AlBaGeH (P3m1) / r2SCAN / electronic permittivity 12.3 / ionic permittivity 5.64 / refractive index 3.51 / birefringence 0.432 / reflectance below the gap 0.310 / electronic polarisability 16.2 Å³ per formula unit
amorphous Al21.9La18.7O56.4N3 / r2SCAN+rVV10 (remark: a learned potential made the glass) / harmonic heat capacity (100 K) 0.190 J/(g K) / harmonic heat capacity (150 K) 0.279 J/(g K) / harmonic heat capacity (200 K) 0.350 J/(g K) / harmonic heat capacity (250 K) 0.404 J/(g K) / harmonic heat capacity (300 K) 0.444 J/(g K) / harmonic heat capacity (400 K) 0.499 J/(g K)
C24H36N10Ni (P-1) / HSE06 / computed least direct gap 3.77 eV / computed band gap with spin-orbit coupling 3.68 eV
PaYNaS4 (Imma) / HSE06 / computed least direct gap 1.75 eV
Sn2VTiS8 (P2/m) / HSE06+D3(BJ) (remark: doubtful) / computed band gap 0.5 eV
ferroelectric orthorhombic HfO2 (100)/monoclinic InTaO4 (010) interface / r2SCAN+rVV10 / work of separation 2.56 J/m² / shortest distance across 2.14 Å / interface dipole 0.890 eV
MoKF6 (Immm) / r2SCAN+U / other spins edge below the valence band top 2.98 eV / other spins edge above the conduction band bottom 0.53 eV
RuO4 (C2/c) / G0W0+BSE / energy of the lowest bright exciton 3.740 eV
Pt3Rh (Cmmm) / r2SCAN / colour CIELAB (L*) 90 / colour CIELAB (a*) 0.00 / colour CIELAB (b*) 2 / colour CIELAB (C*) 2
ZrMnSe4 (P2/m) / r2SCAN+rVV10 / field gradient Vzz (Mn) 1.67 ×10²¹ V/m² / field gradient's asymmetry (Mn) 0.49 / quadrupole coupling size (Mn) 13.4 MHz / highest NQR line (Mn) 3.84 MHz / field gradient Vzz (Zr) -1.99 ×10²¹ V/m² / field gradient's asymmetry (Zr) 0.62
In8Cu4Y (I4/mmm) / r2SCAN / mean Bader basin volume (Y) 18.2 Å³ / mean Bader basin volume (Cu) 15.6 Å³ / mean Bader basin volume (In) 22.2 Å³
BiAlS3 (P21/c) / r2SCAN+rVV10 / energy above hull 51 meV/atom / cohesive energy 3.91 eV/atom / density 4.67 g/cm³ / formation energy with spin-orbit coupling -0.747 eV/atom